First-principles data

Ac1 Ga1 O3 in Pm-3m by G0W0@r2SCAN → smallest direct energy gap from single-shot GW with r²SCAN orbitals and eigenvalues 5.61 eV, difference between the direct and fundamental band gaps (G0W0 from r2SCAN) 0.11 eV